First-principles data

Crystal & Space group & Functional & Result \\
\hline
C$_{28}$H$_{22}$CuF$_{12}$N$_8$OP$_2$ & C2 & r2SCAN+rVV10 & F 2p orbital occupancy per atom 5.6; DOS-weighted average of E − E$_{VBM}$ over occupied F 2p states -5.28 eV \\
BaSrBiFeO6 & F-43m & r2SCAN+U & Ba 5p orbital occupancy per atom 5.9; DOS-weighted average of E − E$_{VBM}$ over occupied Ba 5p states -10.92 eV; Bi 6s orbital occupancy per atom 0.9; DOS-weighted average of E − E$_{VBM}$ over occupied Bi 6s states -9.65 eV; Bi 6p orbital occupancy per atom 1.1; DOS-weighted average of E − E$_{VBM}$ over occupied Bi 6p states -4.81 eV \\
MgRhPtIn & F-43m & r2SCAN & In 5p orbital occupancy per atom 2.4; occupied In 5p band center relative to the Fermi level -4.06 eV \\
WCs$_2$BrF$_6$ & C2/m & r2SCAN+U & Cs 5p orbital occupancy per atom 6.0; DOS-weighted average of E − E$_{VBM}$ over occupied Cs 5p states -6.97 eV; W 5d orbital occupancy per atom 2.9; DOS-weighted average of E − E$_{VBM}$ over occupied W 5d states -5.92 eV; Br 4p orbital occupancy per atom 5.8; DOS-weighted average of E − E$_{VBM}$ over occupied Br 4p states -0.35 eV \\
C$_{17}$H$_8$Br$_2$F$_4$O$_2$ & P-1 & r2SCAN+rVV10 & C 2p orbital occupancy per atom 2.6; DOS-weighted average of E − E$_{VBM}$ over occupied C 2p states -5.01 eV; H 1s orbital occupancy per atom 0.7; DOS-weighted average of E − E$_{VBM}$ over occupied H 1s states -5.19 eV; O 2p orbital occupancy per atom 4.6; DOS-weighted average of E − E$_{VBM}$ over occupied O 2p states -3.23 eV \\
YRhIn4Ga & P4/mmm & r2SCAN & Y 4d orbital occupancy per atom 2.4; occupied Y 4d band center relative to the Fermi level -2.52 eV; Rh 4d orbital occupancy per atom 8.5; occupied Rh 4d band center relative to the Fermi level -2.67 eV; In 5s orbital occupancy per atom 1.1; occupied In 5s band center relative to the Fermi level -6.03 eV \\
1T-nickel ditelluride & P-3m1 & r2SCAN+rVV10 & Ni 3d orbital occupancy per atom 8.8; occupied Ni 3d band center relative to the Fermi level -2.59 eV; Te 5s orbital occupancy per atom 1.9; occupied Te 5s band center relative to the Fermi level -11.83 eV; Te 5p orbital occupancy per atom 4.2; occupied Te 5p band center relative to the Fermi level -3.66 eV \\
W$_4$VTa & P4/mmm & r2SCAN & Ta 5d orbital occupancy per atom 4.0; occupied Ta 5d band center relative to the Fermi level -2.41 eV; V 3d orbital occupancy per atom 3.9; occupied V 3d band center relative to the Fermi level -1.64 eV; W 5d orbital occupancy per atom 5.0; occupied W 5d band center relative to the Fermi level -2.44 eV \\
PaBa$_3$Na$_2$S$_6$ & C2/m & r2SCAN+rVV10 & Ba 5p orbital occupancy per atom 6.0; DOS-weighted average of E − E$_{VBM}$ over occupied Ba 5p states -13.69 eV; Pa 6d orbital occupancy per atom 2.4; Pa 5f orbital occupancy per atom 1.8; DOS-weighted average of E − E$_{VBM}$ over occupied Pa 5f states -1.17 eV; S 3p orbital occupancy per atom 5.1 \\
CsTe$_2$O$_6$ & Fd-3m & r2SCAN & Cs 5p orbital occupancy per atom 6.0; occupied Cs 5p band center relative to the Fermi level -8.36 eV; Te 5s orbital occupancy per atom 0.9; occupied Te 5s band center relative to the Fermi level -10.89 eV; Te 5p orbital occupancy per atom 1.3; occupied Te 5p band center relative to the Fermi level -7.97 eV \\
Be$_4$AgSbO$_7$ & P6$_3$mc & r2SCAN & O 2p orbital occupancy per atom 5.0; DOS-weighted average of E − E$_{VBM}$ over occupied O 2p states -3.50 eV \\
FrAsTeO6 & P312 & r2SCAN & Te 5p orbital occupancy per atom 1.3; DOS-weighted average of E − E$_{VBM}$ over occupied Te 5p states -4.83 eV; O 2p orbital occupancy per atom 5.0; DOS-weighted average of E − E$_{VBM}$ over occupied O 2p states -2.00 eV \\
Zn$_3$AgLa$_2$ & Fmmm & r2SCAN & La 5d orbital occupancy per atom 2.7; occupied La 5d band center relative to the Fermi level -1.90 eV; La 4f orbital occupancy per atom 0.2; occupied La 4f band center relative to the Fermi level -1.26 eV; Ag 4d orbital occupancy per atom 9.7; occupied Ag 4d band center relative to the Fermi level -5.21 eV \\
Rh$_5$CoTa$_6$ & Immm & r2SCAN & Ta 5d orbital occupancy per atom 3.9; occupied Ta 5d band center relative to the Fermi level -2.67 eV; Co 3d orbital occupancy per atom 7.8; occupied Co 3d band center relative to the Fermi level -2.12 eV; Rh 4d orbital occupancy per atom 8.2; occupied Rh 4d band center relative to the Fermi level -3.23 eV \\
VNi6Pt2 & C2/m & r2SCAN & V 3d orbital occupancy per atom 3.9; occupied V 3d band center relative to the Fermi level -2.77 eV; Ni 3d orbital occupancy per atom 8.8; occupied Ni 3d band center relative to the Fermi level -2.15 eV; Pt 5d orbital occupancy per atom 9.0; occupied Pt 5d band center relative to the Fermi level -4.30 eV \\
OsBiSrO$_6$ & P-31c & r2SCAN & Bi 6s orbital occupancy per atom 1.6; occupied Bi 6s band center relative to the Fermi level -8.99 eV; Bi 6p orbital occupancy per atom 1.2; occupied Bi 6p band center relative to the Fermi level -5.01 eV; Os 5d orbital occupancy per atom 4.9; occupied Os 5d band center relative to the Fermi level -5.67 eV \\
Zn$_3$Tl$_2$Cl$_8$ & C2/m & r2SCAN+rVV10 & Tl 6s orbital occupancy per atom 2.0; DOS-weighted average of E − E$_{VBM}$ over occupied Tl 6s states -2.77 eV; Tl 6p orbital occupancy per atom 0.7; Zn 3d orbital occupancy per atom 10; DOS-weighted average of E − E$_{VBM}$ over occupied Zn 3d states -5.39 eV; Cl 3p orbital occupancy per atom 5.6 \\
C14H10ClNO2 & P-1 & r2SCAN+rVV10 & C 2p orbital occupancy per atom 2.7; DOS-weighted average of E − E$_{VBM}$ over occupied C 2p states -4.87 eV; H 1s orbital occupancy per atom 0.7; DOS-weighted average of E − E$_{VBM}$ over occupied H 1s states -5.61 eV; O 2p orbital occupancy per atom 4.4; DOS-weighted average of E − E$_{VBM}$ over occupied O 2p states -4.58 eV \\
Bi$_2$Ba & C2/m & r2SCAN+rVV10 & Ba 5p orbital occupancy per atom 6.0; occupied Ba 5p band center relative to the Fermi level -14.15 eV; Bi 6s orbital occupancy per atom 1.9; occupied Bi 6s band center relative to the Fermi level -10.69 eV; Bi 6p orbital occupancy per atom 3.7; occupied Bi 6p band center relative to the Fermi level -2.26 eV \\
YbFe2Si2 & I4/mmm & r2SCAN & Si 3p orbital occupancy per atom 3.1; occupied Si 3p band center relative to the Fermi level -3.35 eV \\
Nb$_4$Ti$_2$C$_3$As$_3$ & C2/c & r2SCAN & Ti 3d orbital occupancy per atom 2.9; occupied Ti 3d band center relative to the Fermi level -2.90 eV; Nb 4d orbital occupancy per atom 4.1; C 2p orbital occupancy per atom 3.3; occupied C 2p band center relative to the Fermi level -4.25 eV; As 4s orbital occupancy per atom 1.5 \\
Al$_3$Ru$_2$La$_3$ & C2/m & r2SCAN & Al 3p orbital occupancy per atom 2.0; occupied Al 3p band center relative to the Fermi level -1.84 eV \\
Ta$_4$GeP & P4/mcc & r2SCAN & P 3p orbital occupancy per atom 3.4; occupied P 3p band center relative to the Fermi level -5.99 eV \\
Zr$_4$Sr$_3$BaO$_{12}$ & Pm & r2SCAN & Ba 5p orbital occupancy per atom 5.9; DOS-weighted average of E − E$_{VBM}$ over occupied Ba 5p states -10.14 eV; Zr 4d orbital occupancy per atom 1.8; DOS-weighted average of E − E$_{VBM}$ over occupied Zr 4d states -2.62 eV; O 2p orbital occupancy per atom 5.1; DOS-weighted average of E − E$_{VBM}$ over occupied O 2p states -1.56 eV \\